First-principles data

Calculations on K6NaF8 (space group P-31m, trigonal) with HSE06 hybrid DFT yield a sizes of the largest moments within atomic spheres (F) of 0.13 μB.
Calculations on a vacant cadmium site in Cd5SeS4 (space group R3m, rhombohedral) (lattice site 3a (0 0 0), growth environment most favourable for its incorporation) with r2SCAN+rVV10 with HSE06 band edges (remark: further charges may be stable) yield a formation energy with Fermi level at valence band top (charge +2) of 1.60 eV, a formation energy with Fermi level at valence band top (charge 0) of 2.05 eV, a formation energy with Fermi level at valence band top (charge -1) of 2.24 eV and a formation energy with Fermi level at valence band top (charge -2) of 3.46 eV.
With r2SCAN+rVV10 shifted to the HSE06 gap, we obtain for Ba4N2BrCl (space group R-3m, rhombohedral) a refractive index at long wavelengths of 2.19, an electronic permittivity of 4.78, a refractive index at 589 nm of 2.37, a birefringence at long wavelengths of 0.014, a birefringence at 589 nm of 0.003 and an onset of direct absorption at 1 per μm of 2.36 eV.
With r2SCAN+rVV10, we obtain for C10H17Cl3CuN4O (space group P-1, triclinic) a hole mass (at 7° from c) of 12 m_e and a hole mass (at 13° from the normal to the ac plane) of 35 m_e.
With HSE06 hybrid DFT, we obtain for LuCuB5O10 (space group Ibam, orthorhombic) an electronic permittivity of 2.99, a refractive index of 1.73, a birefringence of 0.132, a reflectance below the gap of 0.071 and an electronic polarisability of 15.7 Å³ per formula unit.
Calculations on ZnRuSbO6 (space group P4_2nm, tetragonal) (600 K) with r2SCAN meta-GGA yield a lattice thermal conductivity within one 100 nm grain (a) of 4.7 W/(m K), a lattice thermal conductivity within one 100 nm grain (b) of 4.7 W/(m K) and a lattice thermal conductivity within one 100 nm grain (c) of 4.8 W/(m K).
With r2SCAN meta-GGA, we obtain for Hf2V3Ge4 (space group P21/c) an energy of formation of -0.61 eV per atom.
Calculations on Sr2RhAs (space group Amm2, orthorhombic) with HSE06 hybrid DFT yield a calculated band gap of 0.00 eV.